Calculated properties

| Formula | Space group | Functional | Remark | Result |
|---|---|---|---|---|
| FeAlF6 | Fm-3m | r²SCAN | - | net moment per formula unit 0.00 μB |
| Rb3La2NpTe6 | C2/m | r²SCAN+rVV10 | - | total magnetic moment 4.00 μB per formula unit |
| AgTiTe2 | P3m1 | r²SCAN | the magnetic order is undecided | total spin moment 1.0 μB/formula unit |
| Mn7Rh8Sb | Pm-3m | r²SCAN+rVV10 | - | total spin moment 31.07 μB/formula unit |
| MgTaVPt3Ge3 | Cm | r²SCAN | - | magnetic moment 0.00 μB per formula unit |
| Ruddlesden-Popper Ba2SnO4 | I4/mmm | r²SCAN+rVV10 | - | total spin moment per formula unit 0.00 μB |
| TiIrF5 | P-3m1 | r²SCAN+U | - | total magnetic moment 0.00 μB per formula unit |
| RbBe2Al7V2O18 | R-3m | r²SCAN | - | magnetic moment per formula unit 0.00 μB |
| PtNi2 | I4/mmm | r²SCAN | - | total spin moment 1.87 μB per formula unit |
| ScNi2Si2 | I4/mmm | r²SCAN | - | magnetic moment 0.00 μB/formula unit |
| CoPdCu2N | P4/mmm | OFR2 | another spin order may be lower | total spin moment 1.50 μB per formula unit |
| C14 HfMn2 | P63/mmc | rev-vdW-DF2 | - | total magnetic moment 1.03 μB per formula unit |